Calculated properties

K$_2$Zr(C$_2$O$_4$)$_3$·2H$_2$O (space group C2/c, monoclinic); HSE06; computed smallest direct gap: 4.44 eV; computed electronic band gap E$_g$ with SOC included: 4.43 eV
Ti$_2$K$_2$O$_5$ (space group C2/m, monoclinic); r2SCAN (remark: has imaginary modes; without LO-TO splitting); highest Γ-point phonon frequency: 907 1/cm
TaCu$_2$TlS$_4$ (space group Ama2, orthorhombic); r2SCAN shifted to the HSE06 gap; lowest photon energy with direct absorption coefficient α$_{dir}$ ≥ 1 μm⁻¹: 2.91 eV; computed E$_{onset}$ − E$_g$: 0.16 eV; lowest photon energy with direct absorption coefficient α$_{dir}$ ≥ 10 μm⁻¹: 3.31 eV; α$_{direct}$ at λ = 589 nm: 0.00 per μm; ideal solar cell efficiency for a 0.5 μm thick absorber with direct absorption only: 5.7 %
V$_5$Ti$_3$MgO$_{16}$ (space group P1, triclinic); r2SCAN+U; hole effective mass along b*: 9.9 mₑ; m$_h$* at 12° from [10$\bar{1}$]: 28 mₑ; m$_h$* at 13° from [101]: 48 mₑ
NiFeHfO5 (space group P-1); r2SCAN+U; mass density: 7.44 g cm⁻³; formation energy with respect to competing phases: 78 meV per atom
Au$_2$SrSi$_2$(103) surface (space group I4/mmm, tetragonal), terminated by Au over Si; r2SCAN; average surface stress (f$_{xx}$ + f$_{yy}$)/2 (positive in tension): 0.2 N/m
RbH2PO4·H2O (space group P21/c), holes; r2SCAN with spin–orbit coupling (remark: The holes are so heavy that they may hop rather than move in bands, which the calculation assumes); Seebeck coefficient at 600 K and a carrier concentration of 1e+18 cm⁻³: 856 μV/K; Seebeck coefficient at 600 K and a carrier concentration of 1e+19 cm⁻³: 658 μV/K; Seebeck coefficient at 600 K and a carrier concentration of 1e+20 cm⁻³: 460 μV/K; Seebeck coefficient at 600 K and a carrier concentration of 1e+21 cm⁻³: 262 μV/K
InHf$_2$C MAX phase (space group P6$_3$/mmc, hexagonal), negative charge carriers (e⁻); r2SCAN with spin–orbit coupling (remark: The undoped crystal's own electrons and holes change the coefficient by 10 μV/K or more up to 10²¹ per cm³ at 300 K, up to 10²¹ at 600 K and up to 10²¹ at 900 K, and the second set's often at heavier doping and lower temperature too. Those values, of which some even have their sign reversed, hang on the overlap, and on giving electrons and holes the same relaxation time. r2SCAN can close a real gap); Seebeck coefficient at 300 K and a carrier concentration of 1e+18 cm⁻³: 1 μV/K; Seebeck coefficient at 300 K and a carrier concentration of 1e+19 cm⁻³: 1 μV/K; Seebeck coefficient at 300 K and a carrier concentration of 1e+20 cm⁻³: 1 μV/K; Seebeck coefficient at 300 K and a carrier concentration of 1e+21 cm⁻³: 2 μV/K
MoO$_2$Cl$_2$·H$_2$O (space group Pmn2$_1$, orthorhombic), free holes; HSE06 with spin–orbit coupling; Seebeck coefficient at 900 K and a carrier concentration of 1e+18 cm⁻³: 877 μV/K; Seebeck coefficient at 900 K and a carrier concentration of 1e+19 cm⁻³: 679 μV/K; Seebeck coefficient at 900 K and a carrier concentration of 1e+20 cm⁻³: 480 μV/K; Seebeck coefficient at 900 K and a carrier concentration of 1e+21 cm⁻³: 282 μV/K
Ba5AgGa2 (space group I4/mcm); r2SCAN; EFG tensor eigenvalue V$_{zz}$ for Ag: -7.96 ×10²¹ V/m²; η$_Q$(Ag): 0.00; EFG tensor eigenvalue V$_{zz}$ for Ga: 5.79 ×10²¹ V/m²; η$_Q$(Ga): 0.88; Ga quadrupolar coupling constant C$_Q$ (absolute value): 24.0 MHz; highest Ga NQR frequency: 13.4 MHz
Ag$_2$LaSi$_2$ (space group I4/mmm, tetragonal); r2SCAN; ⟨V$_{Bader}$⟩(La): 21.8 Å³; ⟨V$_{Bader}$⟩(Ag): 19.5 Å³; ⟨V$_{Bader}$⟩(Si): 19.1 Å³
BiAgCa (space group P6$_3$mc, hexagonal); r2SCAN+rVV10; shortest Ag–Bi bond length: 2.89 angstrom; shortest Ca–Ag bond length: 3.13 angstrom